Simulation summary

Y3Zn2Al (P4/mmm) by r²SCAN => minimum Y–Zn interatomic distance 3.08 Å, minimum Y–Al interatomic distance 3.13 Å
As1 Se2 Y3 (P-3m1) by r²SCAN => minimum Y–As interatomic distance 2.85 Å, minimum Y–Se interatomic distance 2.89 Å
C20H20MnN6O10 (P-1) by r²SCAN+rVV10 => minimum O–H interatomic distance 0.98 Å, minimum N–H interatomic distance 1.02 Å, minimum C–H interatomic distance 1.07 Å, minimum O–N interatomic distance 1.23 Å, minimum C–O interatomic distance 1.26 Å, minimum C–N interatomic distance 1.33 Å
Co2ZnC (R3m) by r²SCAN => minimum Co–C interatomic distance 1.88 Å, minimum Co–Zn interatomic distance 2.58 Å
chromium nitride (CrN) (P-6m2) by r²SCAN => minimum Cr–N interatomic distance 2.05 Å
Cl6 Cs1 In1 Pb1 (P312) by r²SCAN+rVV10 => minimum In–Cl interatomic distance 2.53 Å, minimum Pb–Cl interatomic distance 2.89 Å, minimum Cs–Cl interatomic distance 3.43 Å
Ag1 Cl6 Tc1 (C2/m) by r²SCAN+rVV10 => minimum Tc–Cl interatomic distance 2.32 Å, minimum Ag–Cl interatomic distance 2.49 Å
Ag3 Ga7 (C2/m) by r²SCAN => minimum Ag–Ga interatomic distance 2.69 Å, closest Ga–Ga contact distance 2.71 Å
Y2RhSn (P4/mmm) by r²SCAN => minimum Y–Rh interatomic distance 2.97 Å, minimum Y–Sn interatomic distance 3.31 Å
Co1 Cu2 O7 Sr2 (P1) by r²SCAN+U => minimum Co–O interatomic distance 1.74 Å, minimum Cu–O interatomic distance 1.83 Å, minimum Sr–O interatomic distance 2.51 Å
Co2 O3 Te1 (C2/c) by r²SCAN+U => minimum Co–O interatomic distance 1.94 Å, minimum Te–O interatomic distance 1.99 Å
NiZr6Br15 (Im-3m) by r²SCAN+rVV10 => minimum Ni–Zr interatomic distance 2.51 Å, minimum Zr–Br interatomic distance 2.68 Å
Cu1 Y1 Zn1 (P-62m) by r²SCAN => minimum Cu–Zn interatomic distance 2.56 Å, minimum Y–Cu interatomic distance 2.88 Å
Br5 Cl1 Cs6 (C2/m) by r²SCAN+rVV10 => minimum Cs–Cl interatomic distance 3.51 Å, minimum Cs–Br interatomic distance 3.58 Å
YCr2O6 (P-31m) by r²SCAN+U => minimum Cr–O interatomic distance 1.87 Å, minimum Y–O interatomic distance 2.29 Å
Ba2 In1 N1 (Cmcm) by r²SCAN+rVV10 => minimum Ba–N interatomic distance 2.65 Å, closest In–In contact distance 3.23 Å
AgZn3 (Pmmn) by r²SCAN => closest Zn–Zn contact distance 2.69 Å, minimum Ag–Zn interatomic distance 2.73 Å
ordered ZrSb0.5As0.5 (R3m) by r²SCAN => minimum Zr–As interatomic distance 2.68 Å, minimum Zr–Sb interatomic distance 2.96 Å
C8H15F6N2P (P21/m) by r²SCAN+rVV10 => minimum C–H interatomic distance 1.07 Å, minimum C–N interatomic distance 1.33 Å, minimum P–F interatomic distance 1.62 Å
Ag1 La3 Zn1 (Cmcm) by r²SCAN => minimum La–Zn interatomic distance 3.22 Å, minimum La–Ag interatomic distance 3.23 Å
Ba1 Rb1 Se4 U1 (I4mm) by r²SCAN+rVV10 => minimum U–Se interatomic distance 2.66 Å, minimum Ba–Se interatomic distance 3.24 Å, minimum Rb–Se interatomic distance 3.27 Å
Fe1 Ge1 Mn1 V1 (F-43m) by r²SCAN => minimum Mn–Ge interatomic distance 2.46 Å, minimum V–Fe interatomic distance 2.46 Å, minimum V–Mn interatomic distance 2.46 Å
Cr2 Ir1 Te6 (C2/m) by r²SCAN+rVV10 => minimum Ir–Te interatomic distance 2.66 Å, minimum Cr–Te interatomic distance 2.70 Å
Ca1 Np1 O8 P2 (C2) by r²SCAN => minimum P–O interatomic distance 1.50 Å, minimum Np–O interatomic distance 2.30 Å, minimum Ca–O interatomic distance 2.40 Å